First-principles data

| compound | space group | system | method | result |
|---|---|---|---|---|
| AlZr2N (10-11) surface | P6_3/mmc | - | r²SCAN | specific surface energy 1.74 J/m^2 |
| thiospinel FeCo2S4 | - | evaluated at temperature T = 600 K | r²SCAN | κ_ph 7.0 W/(m K); isotopically pure lattice thermal conductivity 7.1 W/(m K); lattice contribution to the thermal conductivity with 100 nm grains 4.8 W/(m K); lattice component of thermal diffusivity 2.7 mm²/s; C_V 2.59 MJ/(m³ K); heat-capacity-weighted anharmonic phonon linewidth as a percentage of frequency 1.5 |
| C6H6BrNO2 | P2_1/c | - | r2SCAN+rVV10 shifted to the HSE06 gap | photon energy hν at the 1 per micron onset of direct absorption 3.37 eV; theoretical blueshift of the absorption onset from the bandgap 0.03 eV; photon energy hν at the 10 per micron onset of direct absorption 3.76 eV; absorption coefficient at 589 nm from direct transitions 0.00 per μm; ideal solar cell efficiency for a 0.5 μm thick absorber with direct absorption only 1.9 % |
| Al2Au3Pd2 | C2/m | - | r²SCAN | closest Pd–Al contact distance 2.61 Å; closest Au–Al contact distance 2.66 Å |